Simulation summary

crystal & space group & system & method & remark & result \\
\hline
Mg₂Cd₂TeSe₃ & C2 & vacancy on the Mg sublattice & r2SCAN+rVV10 with HSE06 band edges & further charges may be stable & emission width at 300 K (electron capture at charge -1) 0.34 eV \\
MgCdTe₂ & P3m1 & vacancy on the Mg sublattice & r2SCAN+rVV10 with HSE06 band edges & - & emission width at 300 K (electron capture at charge -1) 0.34 eV \\
LuY3O6 & C2 & Y vacancy, site 4c at 0.0 0.28 0.25 & r2SCAN with HSE06 band edges & - & emission width at 300 K (electron capture at charge -2) 0.62 eV \\
double perovskite Ca₃TeO₆ & - & antisite Te on the Ca sublattice, site 2a: 0 0 0 & r2SCAN with HSE06 band edges & further charges may be stable & emission width at 300 K (electron capture at charge +4) 0.64 eV \\
C & Fd3̄m & substitutional Au atom & HSE06 & - & emission width at 300 K (hole capture at charge -1) 0.29 eV \\
chalcopyrite CuAlS₂ & - & antisite Al on the S sublattice & r2SCAN with HSE06 band edges & - & emission width at 300 K (electron capture at charge +1) 0.27 eV \\
FeAs2 & Pnnm & As vacancy & r2SCAN with HSE06 band edges & further charges may be stable & emission width at 300 K (electron capture at charge +2) 0.19 eV \\
Ba₂VN₃ & Cmce & substitutional Si on the vanadium site & r2SCAN with HSE06 band edges & further charges may be stable & emission width at 300 K (electron capture at charge 0) 0.43 eV \\
MgZn2S3 & Imm2 & Li on Mg's site & r2SCAN with HSE06 band edges & further charges may be stable & emission width at 300 K (electron capture at charge 0) 0.43 eV \\
2H-CuAlO2 & P63/mmc & O vacancy & r2SCAN with HSE06 band edges & further charges may be stable & emission width at 300 K (electron capture at charge +1) 0.47 eV \\
wurtzite MgTe & P6₃mc & substitutional O on the Te site & r2SCAN+rVV10 with HSE06 band edges & - & emission width at 300 K (hole capture at charge -1) 0.26 eV \\
CuBeGaSe₃ & Cm & antisite Ga on the Cu sublattice & r2SCAN with HSE06 band edges & further charges may be stable & emission width at 300 K (hole capture at charge +1) 0.37 eV \\
ZnInGaO₄ & R3m & interstitial O & r2SCAN with HSE06 band edges & - & emission width at 300 K (electron capture at charge +1) 0.67 eV \\
alpha-Zn₂V₂O₇ & - & substitutional Al on the Zn site & r2SCAN with HSE06 band edges & further charges may be stable & emission width at 300 K (hole capture at charge 0) 0.61 eV \\
Nb2MoO8 & P1 & N on O's site, site 1a at 0.24 0.58 0.63 & r2SCAN with HSE06 band edges & further charges may be stable & emission width at 300 K (electron capture at charge 0) 0.70 eV \\
Li₄WO₅ & P1̄ & substitutional Tb on the Li site, on the 2i (0.07, 0.19, 0.7) site & r2SCAN with HSE06 band edges & further charges may be stable & emission width at 300 K (hole capture at charge +1) 0.73 eV \\
YOF & P2₁/c & vacancy on the F sublattice & r2SCAN with HSE06 band edges & further charges may be stable & emission width at 300 K (hole capture at charge 0) 0.69 eV \\
La₃CuGeSe₇ & P6₃ & vacancy on the La sublattice & r2SCAN+rVV10 with HSE06 band edges & further charges may be stable & emission width at 300 K (electron capture at charge -2) 0.26 eV \\
Sb₄(P₂Se₆)₃ & P2₁/c & substitutional As on the Se site, site multiplicity 4, Wyckoff letter e, coordinates 0.16 0.65 0.11 & r2SCAN+rVV10 with HSE06 band edges & - & emission width at 300 K (electron capture at charge 0) 0.38 eV \\
TaI₂Cl₂ & Immm & vacancy on the Cl sublattice & r2SCAN+rVV10 with HSE06 band edges & - & emission width at 300 K (hole capture at charge 0) 0.30 eV \\
double perovskite Ca₂ScSbO₆ & - & substitutional Si on the Sb site & r2SCAN with HSE06 band edges & further charges may be stable & emission width at 300 K (electron capture at charge 0) 0.74 eV \\
NbOF₃ & Cmcm & substitutional S on the F site, on the 8g position, fractional coordinates 0.22, 0.29, 0.25 & r2SCAN+rVV10 with HSE06 band edges & further charges may be stable & emission width at 300 K (hole capture at charge -1) 0.75 eV \\
InGaO3 & R-3 & Mg on In's site & r2SCAN with HSE06 band edges & - & emission width at 300 K (electron capture at charge 0) 0.70 eV \\
ZnInAlO₄ & Cmcm & vacancy on the O sublattice, on the 8g position, fractional coordinates 0.24, 0.51, 0.25 & r2SCAN with HSE06 band edges & further charges may be stable & emission width at 300 K (hole capture at charge 0) 0.65 eV \\